First-principles data

With rev-vdW-DF2, we obtain for thorium(II) chloride in R-3m, no. 166 a net spin moment of 0.00 Bohr magnetons per atom.
Calculations on Na2UTiO6 in R3, no. 146 with r2SCAN meta-GGA yield a net spin moment of 0.00 Bohr magnetons per atom.